Calculated properties

formula & space group & method & result \\
\hline
A15 Nb$_{3}$Pb & Pm$\bar{3}$n, no. 223 & revPBE & unit cell volume (Z = 2) 157.0 Å³; volume per atom 19.62 Å³ \\
CoPt & P4/nmm, no. 129 & SevenNet-0 (machine-learned potential) & unit cell volume 55.44 Å³; number of formula units Z 2 \\
CuGa$_{2}$Te$_{4}$ & Ama2, no. 40 & PBEsol & unit cell volume (28 atoms) 786.4 Å³; volume per atom 28.09 Å³ \\
CaCuF$_{6}$ & C2/m, no. 12 & PBEsol & unit cell volume (Z = 2) 186.6 Å³ \\
C11b Cr$_{2}$Al & I4/mmm, no. 139 & RPBE & unit cell volume (Z = 2) 77.31 Å³ \\
CuRhNi2Al2 & Amm2 & MACE-MPA-0 (machine-learned potential) & unit cell volume 150.9 Å³; number of atoms in the cell 12 \\
TaPtTe5 & Cmcm & rev-vdW-DF2 & unit cell volume (28 atoms) 786.0 Å³; volume per atom 28.07 Å³ \\
HgZn$_{3}$Se$_{4}$ & P$\bar{4}$m2, no. 115 & Stillinger-Weber (force field) & unit cell volume 192.3 Å³; number of formula units Z 1 \\
Na$_{4}$HgBi$_{2}$ & R$\bar{3}$m, no. 166 & r2SCAN+rVV10 & unit cell volume (hexagonal axes, 21 atoms) 730.4 Å³ \\
Zr$_{2}$NbAu & P4/mmm, no. 123 & r2SCAN & unit cell volume 79.87 Å³; number of atoms in the cell 4 \\
WNi$_{3}$Pt & Cm, no. 8 & PET-OMat-S (machine-learned potential) & unit cell volume 127.1 Å³; number of atoms in the cell 10; volume per atom 12.71 Å³ \\
MoPt2-type VPt$_{2}$ & Immm, no. 71 & SG4 & unit cell volume 84.89 Å³; number of atoms in the cell 6; volume per atom 14.15 Å³ \\
Hf$_{2}$Ta$_{4}$W$_{6}$Si & R$\bar{3}$m, no. 166 & r2SCAN & unit cell volume (hexagonal axes) 680.9 Å³; number of atoms in the cell 39 \\
SrCaSb$_{2}$N$_{2}$ & Pm, no. 6 & GAM & unit cell volume 142.9 Å³; number of formula units Z 1; volume per atom 23.81 Å³ \\
Pd2ZnAl2 & P4/mbm & r2SCAN & unit cell volume 150.8 Å³; number of formula units Z 2; volume per atom 15.08 Å³ \\
Ti$_{3}$SiB & Cmcm, no. 63 & PBEsol & unit cell volume 276.7 Å³; number of atoms in the cell 20 \\